DFT results

With r2SCAN with HSE06 band edges, we obtain for an yttrium substitutional on strontium (YSr) in PbFCl-type SrClF (at the chemical potential limit most favorable to the defect) (remark: further charges may be stable) a formation energy with the Fermi level at midgap of -1.48 eV.
With r2SCAN+rVV10 with HSE06 band edges, we obtain for an iron substitutional on silicon (FeSi) in Si2Se3S in Cm, No. 8 (at the chemical potential limit most favorable to the defect) (remark: further charges may be stable) a formation energy with the Fermi level at midgap of 0.82 eV.
Calculations on a barium substitutional on potassium (BaK) in KGeO(PO4) in Pna21, No. 33 (4a position (0.11, 0.19, 0), optimal growth conditions for forming this defect) with r2SCAN with HSE06 band edges yield a formation energy with the Fermi level at midgap of 0.15 eV.
With r2SCAN with HSE06 band edges, we obtain for a germanium-site vacancy (VGe) in Dy3AgGeS7 in P63, No. 173 (at the chemical potential limit most favorable to the defect) (remark: further charges may be stable) a formation energy with the Fermi level at midgap of 2.40 eV.